Q: What does r2SCAN with HSE06 band edges give for V on Ca's site in Ca3AsN [Pnma] (site 4c at 0.01 0.25 0.04, in the growth that favours it most)?
A: The defect formation energy of the +1 charge state for EF at the valence band edge is 0.63 eV, the defect formation energy of the 0 charge state for EF at the valence band edge is 1.94 eV and the defect formation energy of the -1 charge state for EF at the valence band edge is 3.98 eV.

Q: What does r2SCAN with HSE06 band edges give for Al at the Zn position in inverse spinel zinc orthostannate [Imma, #74] (site 4c at 0.25 0.25 0.25, in the growth that favours it most) (remark: further charges may be stable)?
A: The defect formation energy of the +1 charge state for EF at the valence band edge is -2.32 eV.

Task: estimate the r2SCAN with HSE06 band edges result for Mn at the Al position in Al₅As₃S₃ [Pmm2, #25] (site 2h at 0.5 0.18 0.5, in the growth that favours it most).
Answer: defect formation energy of the -1 charge state for EF at the valence band edge 1.89 eV and defect formation energy of the -2 charge state for EF at the valence band edge 4.85 eV

Task: estimate the r2SCAN with HSE06 band edges result for N at the O position in KNaLaNbO₅ [P4/nmm, #129] (site 2c at 0.25 0.25 0.97, in the growth that favours it most).
Answer: defect formation energy of the +2 charge state for EF at the valence band edge -1.27 eV, defect formation energy of the 0 charge state for EF at the valence band edge 2.12 eV and defect formation energy of the -1 charge state for EF at the valence band edge 3.95 eV

Task: estimate the r2SCAN+rVV10 with HSE06 band edges result for Sr on Ag's site in Ag3NbS4 [P-43m] (in the growth that favours it most) (remark: further charges may be stable).
Answer: defect formation energy of the +1 charge state for EF at the valence band edge 0.36 eV and defect formation energy of the -1 charge state for EF at the valence band edge 5.13 eV

Task: estimate the r2SCAN with HSE06 band edges result for a Mg vacancy in Cs₄Mg₃H₁₀ [Cmce, #64] (site 8f at 0 0.12 0.84, in equilibrium with the phases into which the crystal would decompose).
Answer: defect formation energy of the +2 charge state for EF at the valence band edge -1.74 eV, defect formation energy of the +1 charge state for EF at the valence band edge 0.95 eV, defect formation energy of the 0 charge state for EF at the valence band edge 2.14 eV, defect formation energy of the -1 charge state for EF at the valence band edge 5.69 eV and defect formation energy of the -2 charge state for EF at the valence band edge 8.15 eV

Q: What does r2SCAN with HSE06 band edges give for Li at the Sr position in Sr₂Zr₃O₈ [C2/m, #12] (in the growth that favours it most) (remark: further charges may be stable)?
A: The defect formation energy of the +1 charge state for EF at the valence band edge is 1.87 eV, the defect formation energy of the 0 charge state for EF at the valence band edge is 2.37 eV and the defect formation energy of the -1 charge state for EF at the valence band edge is 3.56 eV.

Q: What does r2SCAN with HSE06 band edges give for Al at the Ti position in Bi₁₂TiO₂₀ [I23, #197] (in the growth that favours it most)?
A: The defect formation energy of the +1 charge state for EF at the valence band edge is 1.20 eV and the defect formation energy of the -1 charge state for EF at the valence band edge is 1.86 eV.